First-principles data

According to r2SCAN, Sr2Zn12Al5 in R-3m has an energy above the convex hull of 45 meV per atom, an atomisation energy per atom of 2.25 eV/atom, a DOS at the Fermi level of 0.23 per eV per atom, an unrenormalized Sommerfeld coefficient γ_0 of 10.5 mJ/(mol K²) and a ρ_calc of 5.63 g/cm^3.
At the r2SCAN level, V4W in R-3m shows an energy above the convex hull of 3 meV per atom, an atomisation energy per atom of 5.37 eV/atom, a DOS at the Fermi level of 1.25 per eV per atom, an unrenormalized Sommerfeld coefficient γ_0 of 14.65 mJ/(mol K²), a ρ_calc of 9.32 g/cm^3 and a SOC-corrected formation energy of -0.033 eV/atom.
At the r²SCAN+rVV10 level, YCu2Sb2O4S2 in I4/mmm shows an energy above the convex hull of 31 meV per atom, an atomisation energy per atom of 4.84 eV/atom, a DOS at the Fermi level of 0.23 per eV per atom, an unrenormalized Sommerfeld coefficient γ_0 of 6.1 mJ/(mol K²), a ρ_calc of 5.94 g/cm^3 and a SOC-corrected formation energy of -1.580 eV/atom.
At the r2SCAN level, SrRhSb in Pnma shows an energy above the convex hull of 55 meV per atom, an atomisation energy per atom of 4.08 eV/atom, a DOS at the Fermi level of 0.60 per eV per atom, an unrenormalized Sommerfeld coefficient γ_0 of 4.23 mJ/(mol K²), a ρ_calc of 7.31 g/cm^3 and a SOC-corrected formation energy of -0.816 eV/atom.
At the r2SCAN level, Eu2NiPdGa4 in Amm2 shows an energy above the convex hull of 34 meV per atom, an atomisation energy per atom of 3.68 eV/atom, a DOS at the Fermi level of 0.68 per eV per atom, an unrenormalized Sommerfeld coefficient γ_0 of 12.80 mJ/(mol K²) and a ρ_calc of 7.87 g/cm^3.
According to r2SCAN, CaLaNi6Pd2B2 in P6/mmm has an energy above the convex hull of 0.0 meV per atom, an atomisation energy per atom of 5.03 eV/atom, a DOS at the Fermi level of 0.24 per eV per atom, an unrenormalized Sommerfeld coefficient γ_0 of 6.8 mJ/(mol K²) and a ρ_calc of 7.92 g/cm^3.
According to r2SCAN, BaMg2Cu in Cmcm has an energy above the convex hull of 35 meV per atom, an atomisation energy per atom of 2.41 eV/atom, a DOS at the Fermi level of 0.59 per eV per atom, an unrenormalized Sommerfeld coefficient γ_0 of 5.52 mJ/(mol K²) and a ρ_calc of 3.76 g/cm^3.
According to r2SCAN, Ba8AuZn2 in C2/m has an energy above the convex hull of 38 meV per atom, an atomisation energy per atom of 2.26 eV/atom, a DOS at the Fermi level of 0.84 per eV per atom, an unrenormalized Sommerfeld coefficient γ_0 of 21.9 mJ/(mol K²), a ρ_calc of 4.20 g/cm^3 and a SOC-corrected formation energy of -0.201 eV/atom.
According to r2SCAN, SmPd2As2 in I4/mmm has an energy above the convex hull of 57 meV per atom, a DOS at the Fermi level of 0.27 per eV per atom, an unrenormalized Sommerfeld coefficient γ_0 of 3.20 mJ/(mol K²) and a ρ_calc of 9.08 g/cm^3.
According to r2SCAN, Ag2GaGeS4 in I-4 has an energy above the convex hull of 112 meV per atom, an atomisation energy per atom of 3.39 eV/atom, a DOS at the Fermi level of 0.26 per eV per atom, an unrenormalized Sommerfeld coefficient γ_0 of 4.88 mJ/(mol K²) and a ρ_calc of 4.47 g/cm^3.
According to r2SCAN, Ca2Ir2GaAl3 in Cm has an energy above the convex hull of 48 meV per atom, an atomisation energy per atom of 4.75 eV/atom, a DOS at the Fermi level of 0.44 per eV per atom, an unrenormalized Sommerfeld coefficient γ_0 of 8.32 mJ/(mol K²), a ρ_calc of 6.41 g/cm^3 and a SOC-corrected formation energy of -0.733 eV/atom.
At the r2SCAN level, Ni12CuSb3 in P4/mmm shows an energy above the convex hull of 34 meV per atom, an atomisation energy per atom of 4.27 eV/atom, a DOS at the Fermi level of 0.40 per eV per atom, an unrenormalized Sommerfeld coefficient γ_0 of 15.0 mJ/(mol K²), a ρ_calc of 9.71 g/cm^3 and a SOC-corrected formation energy of -0.059 eV/atom.
At the r2SCAN level, VMnRuZn in F-43m shows an energy above the convex hull of 65 meV per atom, an atomisation energy per atom of 4.14 eV/atom, a DOS at the Fermi level of 0.72 per eV per atom, an unrenormalized Sommerfeld coefficient γ_0 of 6.80 mJ/(mol K²) and a ρ_calc of 8.47 g/cm^3.
According to r2SCAN, Sc3AsTe2 in C2/c has an energy above the convex hull of 60 meV per atom, an atomisation energy per atom of 4.67 eV/atom, a DOS at the Fermi level of 0.59 per eV per atom, an unrenormalized Sommerfeld coefficient γ_0 of 8.34 mJ/(mol K²), a ρ_calc of 5.40 g/cm^3 and a SOC-corrected formation energy of -1.412 eV/atom.
According to r2SCAN, Ti3Pd4In2 in C2/m has an energy above the convex hull of 13 meV per atom, an atomisation energy per atom of 4.48 eV/atom, a DOS at the Fermi level of 0.57 per eV per atom, an unrenormalized Sommerfeld coefficient γ_0 of 12.06 mJ/(mol K²) and a ρ_calc of 8.94 g/cm^3.
At the r2SCAN level, SrMgIrGe2 in I-4m2 shows an energy above the convex hull of 103 meV per atom, an atomisation energy per atom of 4.20 eV/atom, a DOS at the Fermi level of 0.62 per eV per atom, an unrenormalized Sommerfeld coefficient γ_0 of 7.35 mJ/(mol K²), a ρ_calc of 7.39 g/cm^3 and a SOC-corrected formation energy of -0.517 eV/atom.